| Formula | Space group | Functional | Result |
|---|---|---|---|
| LaIrSiP | P4/nmm | DFT-LDA | cell volume (8 atoms) 153.2 Å³; volume per atom 19.15 Å³ |
| Rb5P4 (rubidium phosphide) | C2/m | r2SCAN+rVV10 | cell volume 563.9 Å³; number of atoms in the cell 18 |
| LaZnSi (lanthanum zinc silicide) | Cmcm | HSE06 hybrid DFT | cell volume 271.0 Å³; number of atoms in the cell 12 |
| Na2FeBr4 | Cmmm | optB88-vdW | cell volume (Z = 2) 378.0 Å³; volume per atom 27.00 Å³ |
| BaGeO2(SO4) | P21 | r2SCAN+rVV10 | cell volume 977.8 Å³; number of formula units Z 8 |
| Ca2Pt4ZnSb3 (calcium platinum zinc antimonide) | P-4m2 | r2SCAN meta-GGA | cell volume (10 atoms) 215.0 Å³ |
| SrTe (strontium telluride) | P63/mmc | r2SCAN+rVV10 | cell volume 182.9 Å³; number of atoms in the cell 4 |
| alpha-PbF2 | Pnma | DFT (PBEsol) | cell volume (Z = 4) 189.0 Å³; volume per atom 15.75 Å³ |
| PtTl intermetallic | P63/mmc | r2SCAN meta-GGA | cell volume 166.7 Å³; number of atoms in the cell 8 |
| In4PAs2Sb | Cm | GFN1-xTB (tight binding) | cell volume (16 atoms) 454.4 Å³; volume per atom 28.40 Å³ |
| SrMg3In9 intermetallic | C2/m | r2SCAN meta-GGA | cell volume (26 atoms) 670.8 Å³; volume per atom 25.80 Å³ |
| CuNb2CS2 | P3m1 | r2SCAN meta-GGA | cell volume 88.08 Å³; number of formula units Z 1 |
| Ta2Al2C | P-3m1 | r2SCAN meta-GGA | cell volume 74.60 Å³; number of atoms in the cell 5 |
| Sc2PbHfO6 (scandium lead hafnium oxide) | R3 | DFT (PBEsol) | cell volume (hexagonal axes) 385.1 Å³; number of formula units Z 3; volume per atom 12.84 Å³ |
| Ga2BiO5 (gallium bismuth oxide) | C2/c | DFT (PBEsol) | cell volume (32 atoms) 381.9 Å³; volume per atom 11.94 Å³ |
| Rh4Cu intermetallic | I4/m | DFT-LDA | cell volume (Z = 2) 129.2 Å³ |
| TiTaNbN3 (titanium tantalum niobium nitride) | Imm2 | DFT (PBEsol) | cell volume (Z = 2) 122.3 Å³; volume per atom 10.19 Å³ |
| LaTaN2O | Fmmm | MACE-MPA-0 (machine-learned potential) | cell volume (Z = 8) 533.0 Å³ |
| FeIr3 intermetallic | R-3m | HSE06 hybrid DFT | cell volume (hexagonal axes) 166.1 Å³; number of atoms in the cell 12 |
| LiLaSiO4 | P21/c | r2SCAN meta-GGA | cell volume 375.2 Å³; number of formula units Z 4; volume per atom 13.40 Å³ |
| HfWSi2C4 | P3m1 | r2SCAN+SOC | cell volume 98.04 Å³; number of formula units Z 1; volume per atom 12.25 Å³ |
| 2H delafossite AuAlO2 | - | SG4 | cell volume (8 atoms) 88.22 Å³ |
| PbCaTi2O6 | P4/mmm | MACE-MPA-0 (machine-learned potential) | cell volume 121.6 Å³; number of formula units Z 1 |
| Ga2PAs | Pm | PET-OMat-S (machine-learned potential) | cell volume 267.5 Å³; number of formula units Z 3 |